Computed values

We ran DFT-HSE06 on Sr4Te3 (R-3m) and found that its cell volume (hexagonal axes) is 865.9 Å³ and its number of formula units Z is 3.

We ran DFT-PBEsol on Ta2Ti3C2N3 (P-6m2) and found that its volume of the unit cell is 103.3 Å³ and its number of formula units Z is 1.

We ran DFT-r2SCAN on VRhPd (Cmcm) and found that its cell volume V (12 atoms) is 166.7 Å³.

When Zr₄O₆(OH)₄·H₂O (Cc) is calculated with DFT-r2SCAN, the unit-cell volume (Z = 4) is 830.8 Å³.

When ScPb2VO6 (Amm2) is calculated with PET-MAD-S 1.6 (machine-learned potential), the conventional cell volume is 273.1 Å³ and the number of formula units Z is 2.

When Sr3Mn2O5(OH)2 (C2) is calculated with r²SCAN+rVV10, the unit cell volume (28 atoms) is 325.6 Å³.

When LaCuGa3 (I4mm) is calculated with DFT-r2SCAN, the cell volume (10 atoms) is 190.5 Å³.

We ran DFT-HSE06 on D03 Mg₃Nd and found that its unit-cell volume (16 atoms) is 434.8 Å³.